Within DFT-r2SCAN, Li2Ca2O3 (Immm, No. 71) is found to have a cell volume of 167.6 Å³ and a number of atoms in the cell of 14. Y3Sc2SiTe5 (C2/m, No. 12) was studied in DFT-PBEsol, where its cell volume (Z = 2) equals 624.1 Å³.